Computed values

Formula, Space group, Functional, Result
TiTaF, Cm, r2SCAN+rVV10, convex hull distance ΔE_hull 69 meV/atom; atomization energy per atom 6.33 eV/atom; density of states at the Fermi energy 0.75 per eV per atom; γ_bare 5.28 mJ/(mol K²); calculated density 9.36 g/cm^3; E_form (SOC) -1.614 eV/atom
Co8NiPd, "P4/m, tetragonal", "r2SCAN, harmonic", ratio of the frequencies just above and just below the lowest phonon gap in r2SCAN (1 for a gapless spectrum) 1; vibrational zero-point energy at the r²SCAN level 35.8 meV/atom; DFT (r2SCAN) vibrational entropy at T = 298 K 291 J/(mol K)